First-principles data

Al2SiTe (No. 122), Mn_Al center
functional: HSE06 hybrid DFT
(-/0) acceptor level above the valence band: 0.66 eV
(-/0) acceptor level below the conduction band: 0.93 eV